Computed values

[r²SCAN] orthorhombic Sc2Mg3In (Fmmm): plasma energy = 3.73 eV, √⟨v_F²⟩ = 4.24 ×10⁵ m/s, ρ_0 × λ = 16.2 ×10⁻¹⁶ Ω m², lowest plasma frequency ω_p = 2.82 eV, highest plasma frequency ω_p in any direction = 4.90 eV, product of resistivity and electron mean free path along the most favourable axis = 10.4 ×10⁻¹⁶ Ω m²
[HSE06+D3(BJ)] Pb4H6Cl10Si4 (P-1): cell volume per atom = 24.7 A^3/atom
[r2SCAN+rVV10] monoclinic K2PuI4Cl2 (C2/m): energy above the hull (EAH) = 59 meV atom⁻¹, cohesive energy of the solid = 3.22 eV atom⁻¹, volumetric mass density = 4.39 g/cm³, ΔH_f (incl. SOC) = -1.671 eV atom⁻¹
[HSE06] amorphous O0.6667Hf0.3333, Sr(Hf) defect, mean over sites (remark: this method missed its lab check; a learned potential made the glass; only 1 of 6 sites gave a value): vertical charge transition level above the VBM, charge -2 to -1 = 0.19 eV, energy separation from the vertical -2 → -1 level up to the conduction band edge = 5.44 eV